Sn2S3Se (P3m1) by PBE+D3(BJ) -> cell volume V (6 atoms) 132.9 Å³, volume per atom 22.15 Å³
YLaLi2Se4 (No. 10) by PET-MAD-S 1.6 (machine-learned potential) -> cell volume V 195.6 Å³, number of atoms in the cell 8
TaRuO4 (No. 65) by r2SCAN -> cell volume V 135.6 Å³, number of formula units Z 2
Al5ScAs5Se (No. 1) by r2SCAN -> cell volume V 226.1 Å³, number of atoms in the cell 12
Sr2Pd2Ag15 (R-3m) by r2SCAN -> cell volume V (hexagonal axes, 57 atoms) 1119 Å³, volume per atom 19.63 Å³
nickel(IV) fluoride (NiF4) (No. 12) by r²SCAN+U+rVV10 -> cell volume V 216.8 Å³, number of formula units Z 4
In6P5As (No. 156) by PBE -> cell volume V (Z = 1) 323.3 Å³
W2LaSiGeC (No. 99) by HSE06 -> cell volume V (6 atoms) 98.95 Å³
Sn2Ge7C3 (No. 156) by PBE -> cell volume V (12 atoms) 236.6 Å³, volume per atom 19.72 Å³
In2Ga4PSb5 (No. 156) by BEEF-vdW -> cell volume V (12 atoms) 374.7 Å³
Pd7Cr3 (No. 12) by PET-OMat-S (machine-learned potential) (remark: not the ground state) -> cell volume V 298.4 Å³, number of atoms in the cell 20
FeTaSb (No. 186) by PBEsol -> cell volume V (6 atoms) 99.04 Å³